Computed values

[r2SCAN] InGaWO6 (P-31c), calculated at 600 K: frequency below which heat is carried in 100 nm grains (50%) = 68 cm-1, frequency below which heat is carried in 100 nm grains (90%) = 236 cm-1
[r2SCAN] CaPt3O6 (Cmmm), calculated at 600 K: frequency below which heat is carried in 100 nm grains (50%) = 101 cm-1, frequency below which heat is carried in 100 nm grains (90%) = 237 cm-1
[r²SCAN+U] Cu2FeAsO6 (P1), calculated at 600 K: frequency below which heat is carried in 100 nm grains (50%) = 91 cm-1, frequency below which heat is carried in 100 nm grains (90%) = 233 cm-1
[r2SCAN] MgTeO4 (P21/c), at 300 K: frequency below which heat is carried in 100 nm grains (50%) = 122 cm-1, frequency below which heat is carried in 100 nm grains (90%) = 277 cm-1
[r²SCAN+rVV10] ZnInGeAs3 (Cm), calculated at 300 K: frequency below which heat is carried in 100 nm grains (50%) = 59 cm-1, frequency below which heat is carried in 100 nm grains (90%) = 132 cm-1
[r²SCAN+rVV10] NbSe3 (niobium triselenide) (P21/m), calculated at 300 K: frequency below which heat is carried in 100 nm grains (50%) = 59 cm-1, frequency below which heat is carried in 100 nm grains (90%) = 163 cm-1
[r2SCAN] Cu3(PO4)2 (copper(II) phosphate) (P-1), calculated at 300 K: frequency below which heat is carried in 100 nm grains (50%) = 103 cm-1, frequency below which heat is carried in 100 nm grains (90%) = 235 cm-1
[r²SCAN+U] Mg6ZnVO8 (P4/mmm), calculated at 600 K: frequency below which heat is carried in 100 nm grains (50%) = 161 cm-1, frequency below which heat is carried in 100 nm grains (90%) = 387 cm-1
[r2SCAN] melilite-type strontium magnesium disilicate, calculated at 600 K: frequency below which heat is carried in 100 nm grains (50%) = 66 cm-1, frequency below which heat is carried in 100 nm grains (90%) = 504 cm-1
[r2SCAN] AuSiAs (C2), at 600 K: frequency below which heat is carried in 100 nm grains (50%) = 58 cm-1, frequency below which heat is carried in 100 nm grains (90%) = 99 cm-1
[r²SCAN+U] Ba2CeSbO6 (C2/m), calculated at 300 K: frequency below which heat is carried in 100 nm grains (50%) = 105 cm-1, frequency below which heat is carried in 100 nm grains (90%) = 327 cm-1
[r2SCAN] Sr3CdPtO6 (R-3c), calculated at 600 K: frequency below which heat is carried in 100 nm grains (50%) = 70 cm-1, frequency below which heat is carried in 100 nm grains (90%) = 202 cm-1
[r2SCAN] AgZnCr4Se8 (F-43m), at 300 K: frequency below which heat is carried in 100 nm grains (50%) = 48 cm-1, frequency below which heat is carried in 100 nm grains (90%) = 129 cm-1
[r²SCAN+rVV10] Ba6SbP3 (P21/m), at 300 K: frequency below which heat is carried in 100 nm grains (50%) = 38 cm-1, frequency below which heat is carried in 100 nm grains (90%) = 82 cm-1
[r2SCAN] double perovskite strontium yttrium ruthenate, calculated at 300 K: frequency below which heat is carried in 100 nm grains (50%) = 69 cm-1, frequency below which heat is carried in 100 nm grains (90%) = 218 cm-1
[r2SCAN] Sc2S3 (scandium(III) sulfide) (C2/c), calculated at 600 K: frequency below which heat is carried in 100 nm grains (50%) = 76 cm-1, frequency below which heat is carried in 100 nm grains (90%) = 209 cm-1